DFT results

## Nb6FeAl [Pm-3]
DFT-r2SCAN results
remark: metallic, and in good metals electrons carry most of the heat
bulk over shear modulus: 2.10
longitudinal sound speed: 5.95 km/s
transverse sound speed: 3.21 km/s
mean sound speed: 3.59 km/s
Debye temperature: 415 K
minimum lattice thermal conductivity: 1.0 W/(m K)

## Mg2Cu4Zn3 [C2/m]
DFT-r2SCAN results
interband ε2 (0.5 eV): 80
interband ε2 (0.75 eV): 29
interband ε2 (1 eV): 12
interband ε2 (1.25 eV): 7.4
interband ε2 (1.5 eV): 6.5
interband ε2 (2 eV): 11